Computed values

crystal, symmetry, method, result
Ba3Sn2Sb4, No. 15, r2SCAN+rVV10, closest Sn–Sb contact distance 2.77 Å; closest Ba–Sb contact distance 3.45 Å
NiRh9Pt2, No. 123, r2SCAN, closest Ni–Rh contact distance 2.64 Å; shortest Rh–Rh distance 2.64 Å; closest Rh–Pt contact distance 2.70 Å
Hf4NiCu, No. 123, r2SCAN, closest Hf–Ni contact distance 2.76 Å; closest Hf–Cu contact distance 2.83 Å
Zr4CoBi2, No. 140, r2SCAN, shortest Co–Co distance 2.61 Å; closest Zr–Co contact distance 2.70 Å; closest Zr–Bi contact distance 3.07 Å
baddeleyite-type TiO2, P21/c, r2SCAN, closest Ti–O contact distance 1.86 Å
Ba2BN2Cl, No. 214, r2SCAN, closest B–N contact distance 1.34 Å; closest Ba–N contact distance 2.73 Å; closest Ba–Cl contact distance 3.18 Å
Mn2Au, No. 139, r2SCAN, shortest Mn–Mn distance 2.73 Å; closest Mn–Au contact distance 2.75 Å
K2BaRhO4, I-4m2, r2SCAN, closest Rh–O contact distance 1.90 Å; closest K–O contact distance 2.56 Å; closest Ba–O contact distance 2.85 Å
Cs2Ag2PbBr6, No. 12, r2SCAN+rVV10, closest Ag–Br contact distance 2.56 Å; closest Pb–Br contact distance 2.98 Å; closest Cs–Br contact distance 3.63 Å
NbPtGa, No. 187, r2SCAN, closest Pt–Ga contact distance 2.53 Å; shortest Nb–Nb distance 2.84 Å
YMgInCl6, No. 163, r2SCAN+rVV10, closest Mg–Cl contact distance 2.51 Å; closest Y–Cl contact distance 2.64 Å; closest In–Cl contact distance 3.14 Å
Cu(SCN)2, P-1, r2SCAN+rVV10, closest C–N contact distance 1.17 Å; closest C–S contact distance 1.63 Å; closest Cu–N contact distance 1.87 Å
KNa3WO5, No. 12, r2SCAN, closest W–O contact distance 1.82 Å; closest Na–O contact distance 2.26 Å; closest K–O contact distance 2.84 Å
La2NiAu3Ge4, No. 115, r2SCAN, closest Au–Ge contact distance 2.53 Å; closest Ni–Ge contact distance 2.53 Å; closest La–Ni contact distance 3.33 Å
MgNi2PdN, P4/mmm, r2SCAN, closest Ni–N contact distance 1.86 Å; closest Mg–N contact distance 2.10 Å; closest Mg–Pd contact distance 2.63 Å
CaLaAu4, No. 44, r2SCAN, shortest Au–Au distance 2.75 Å; closest Ca–Au contact distance 3.21 Å; closest La–Au contact distance 3.21 Å
Cr3Co5, No. 65, r2SCAN, shortest Cr–Cr distance 2.47 Å; shortest Co–Co distance 2.50 Å
Sc2MgIn, No. 63, r2SCAN, closest Sc–In contact distance 3.05 Å; closest Sc–Mg contact distance 3.08 Å
Ba2MnPuSe5, No. 36, r2SCAN+rVV10, closest Mn–Se contact distance 2.44 Å; closest Pu–Se contact distance 2.76 Å; closest Ba–Se contact distance 3.20 Å
SrCoGe3, No. 65, r2SCAN, closest Co–Ge contact distance 2.34 Å; closest Sr–Ge contact distance 3.17 Å
Sc6C3S2, No. 12, r2SCAN, closest Sc–C contact distance 2.26 Å; closest Sc–S contact distance 2.62 Å
LiCu(SO4)F, C2/c, r2SCAN, closest S–O contact distance 1.45 Å; closest Cu–F contact distance 1.89 Å; closest Li–F contact distance 1.89 Å
Sr2Mg4Ag3Zn, No. 115, r2SCAN, closest Mg–Ag contact distance 2.71 Å; closest Mg–Zn contact distance 2.71 Å; closest Sr–Ag contact distance 3.53 Å
YScGe, No. 189, r2SCAN, closest Sc–Ge contact distance 2.81 Å; closest Y–Ge contact distance 3.10 Å